## Ag₂MoO₄ [Fd-3m]
PBEsol results
remark: the highest polar mode's
TO phonon frequency at Γ: 768 cm-1